Ag3AuGa4Te8 (P1), temperature: 300 by Boltzmann equation in r2SCAN+rVV10 => average κ_lat (r2SCAN+vdW, 300 K) 0.44 W m-1 K-1, lowest directional κL at 300 K (r2SCAN, phonon BTE) 0.39 W m-1 K-1, ratio of maximum to minimum directional lattice thermal conductivity at 300 K from the Boltzmann transport equation with the r2SCAN functional 1.23, r2SCAN BTE mode-averaged phonon linewidth normalized by frequency at 300 K 6.15 %, off-diagonal share of the lattice thermal conductivity at 300 K from r2SCAN Boltzmann transport 28.27 %
RbCd2F6 (P-31m) by r²SCAN => local magnetic moment on Cd 0.11 Bohr magnetons, local magnetic moment on F 0.14 Bohr magnetons
trigonal HgZn₂SSe₂ (No. 156), S_Se⁰ (next to 1 Hg and 3 Zn), 24-atom cell, μi = μi(pure element) by HSE => formation enthalpy -0.02 eV
Nb₃Pd on amorphous Al₂O₃ by r2SCAN with HSE06 band edges (remark: a learned potential made the glass; doubtful) => Schottky barrier Φp 4.272 eV
monoclinic ordered NbAs₀.₅P₀.₅ (No. 7), under +1.8% shear between [100] and [010] by r²SCAN => wavenumber of the lowest-lying optical phonon at the Brillouin zone centre (negative if imaginary) 142.2 1/cm
tetragonal Sr₂Ni₄InSb₃ (No. 115), 121Sb Mössbauer spectroscopy by r²SCAN => site-averaged isomer shift δIS (rel. to InSb) 1.71 mm/s
monoclinic Cu₂Cd₃Br₈ (No. 12) by r2SCAN+rVV10 => CBM effective mass 0.28 mₑ
monoclinic SnNb₂O₇ (No. 15) by r²SCAN => D_calc 5.72 g cm⁻³, decomposition energy (negative if stable) 4 meV per atom, atomization energy per atom 6.18 eV/atom